compound; symmetry; theory; result
AgGa2AsSeS; C2221; GGA-PBEsol; "cell volume V 543.8 Å³; number of formula units Z 4; volume per atom 22.66 Å³"
B20 PtAl; -; BEEF-vdW; "conventional cell volume 119.8 Å³; number of atoms in the cell 8; volume per atom 14.97 Å³"